formula; space group; functional; volume [Å³ per atom]
Hf4RhIr3; I4/mmm; r²SCAN; 17.5
MgYAgAu; I4/mmm; SCAN; 20.0